{"compound": "Ba2In4GaSn3", "space_group": "P-4m2", "method": "r2SCAN", "λ at the reflectance dip [nm]": 750, "dip reflectance [%]": 56}